Computed values

1. YInSc2N4 in #65: PET-OMAD-S (machine-learned potential) lowest optical phonon at the zone centre (negative if imaginary) 124.2 cm⁻¹, mean linear thermal expansion coefficient at 300 K 10.67 10⁻⁶/K, mean Grüneisen parameter at 300 K 2.183, heat capacity at constant pressure at 300 K 164.40 J/(mol K), entropy at 298.15 K 161.84 J/(mol K)
2. VZnSF5 in #2: r²SCAN+U isochoric heat capacity (50 K) 42.4 J/(mol K), isochoric heat capacity (100 K) 87.2 J/(mol K), isochoric heat capacity (200 K) 142.4 J/(mol K), isochoric heat capacity (298 K) 167.2 J/(mol K), isochoric heat capacity (600 K) 190.4 J/(mol K), isochoric heat capacity (1000 K) 196.0 J/(mol K)
3. TmCs2Te3O12 in #166: r²SCAN energy above hull 5 meV/atom, states at Fermi level 0.35 per eV per atom, unenhanced Sommerfeld coefficient 14.6 mJ/(mol K²), density 5.82 g/cm³, net moment without 4f moments 1 μB per formula unit, formation energy with spin-orbit coupling -1.639 eV/atom
4. glassy Ta19.5Zr8.1Si2.4O69.9: r²SCAN+rVV10 (remark: a learned potential made the glass) vibrational entropy at 300 K 2.35 k_B per atom, zero-point energy 73.4 meV/atom